First-principles data

NiO2 (nickel dioxide) (Pnnm, #58) | r2SCAN+U | unit cell volume: 55.14 Å³ | number of atoms in the cell: 6
AsClF2La2 (P4mm, #99) | PET-MAD-S 1.6 (machine-learned potential) | unit cell volume (Z = 1): 122.3 Å³ | volume per atom: 20.38 Å³
In2MnZr6 (P-62m, #189) | SevenNet-l3i5 (machine-learned potential) | unit cell volume: 194.2 Å³ | number of formula units Z: 1 | volume per atom: 21.57 Å³
C2Si5Sn (Cm, #8) | RPBE | unit cell volume: 270.7 Å³ | number of formula units Z: 2 | volume per atom: 16.92 Å³
CsF5K3Rb (Cm, #8) | r²SCAN | unit cell volume: 422.6 Å³ | number of atoms in the cell: 20 | volume per atom: 21.13 Å³
Al6AuBa (P4/mmm, #123) | PET-OMAD-S (machine-learned potential) | unit cell volume: 167.2 Å³ | number of atoms in the cell: 8
AlN2Y (P3m1, #156) | PET-OMat-S (machine-learned potential) | unit cell volume (Z = 1): 57.97 Å³
BCrO5Te (P2_1/m, #11) | r2SCAN+U | unit cell volume (Z = 2): 191.2 Å³ | volume per atom: 11.95 Å³
As6Ca3Ce2Ti (C2/m, #12) | r²SCAN | unit cell volume (24 atoms): 595.9 Å³ | volume per atom: 24.83 Å³
CrF2 (chromium(II) fluoride) (C2/c, #15) | r2SCAN+U | unit cell volume: 167.0 Å³ | number of formula units Z: 4
SiTiW (P4/nmm, #129) | GGA-PBEsol | unit cell volume: 92.12 Å³ | number of atoms in the cell: 6
BeGe2MgP4 (I-4, #82) | DFT-LDA | unit cell volume: 308.5 Å³ | number of formula units Z: 2